Computed values

PET-OMat-S (machine-learned potential) gives AsGeHgN (No. 156) a unit cell volume of 82.79 Å³ and a number of atoms in the cell of 4.

LDA predicts that AlSbO$_{4}$ (aluminum antimonate) (No. 65) has a unit cell volume (12 atoms) of 121.0 Å³ and a volume per atom of 10.08 Å³.